Computed values

## Cr1 Fe2 V5 (I4/mmm)
DFT (r2SCAN) results
unit cell volume: 203.5 Å³
number of formula units Z: 2

## C16H16N2S4 (P-1)
r²SCAN+D3(BJ) results
unit cell volume: 401.1 Å³
number of formula units Z: 1

## La6RuAu2 (P21/c)
DFT (r2SCAN) results
unit cell volume (Z = 2): 581.0 Å³

## alpha-LiSiNO
r²SCAN+D3(BJ)-ATM results
unit cell volume: 154.4 Å³
number of formula units Z: 4

## Co3 Lu2 Ni1 (P4_332)
DFT (r2SCAN) results
unit cell volume (24 atoms): 350.6 Å³

## TiNb2Br6 (P-1)
r²SCAN+D4 results
unit cell volume: 470.5 Å³
number of formula units Z: 2

## HfO (P-62m)
PET-OMat-S (machine-learned potential) results
unit cell volume (6 atoms): 74.85 Å³
volume per atom: 12.48 Å³

## Al4 Ni1 Pt1 (P4/mmm)
HISS results
unit cell volume (Z = 1): 95.65 Å³

## S1 Ti2 Zr1 (Cmcm)
DFT (r2SCAN) results
unit cell volume: 261.9 Å³
number of atoms in the cell: 16
volume per atom: 16.37 Å³

## YPt4In (F-43m)
DFT (r2SCAN) results
unit cell volume (Z = 4): 436.9 Å³
volume per atom: 18.20 Å³

## Nb1 Ni10 Ta1 (P-1)
DFT (PBEsol) results
unit cell volume (12 atoms): 136.6 Å³

## Be1 Mn1 O2 (I-42d)
DFT (r2SCAN) results
remark: not the ground state
unit cell volume (Z = 4): 153.6 Å³

## rock-salt BaS
WC results
unit cell volume: 256.0 Å³
number of atoms in the cell: 8

## F3 In1 (R-3c)
r²SCAN+rVV10 results
unit cell volume (hexagonal axes): 335.3 Å³
number of atoms in the cell: 24

## TiTa2V3C3 (P3m1)
PET-OMat-S (machine-learned potential) results
unit cell volume: 110.8 Å³
number of formula units Z: 1

## Os6GaB3 (P-6m2)
DFT (r2SCAN) results
unit cell volume (Z = 1): 118.4 Å³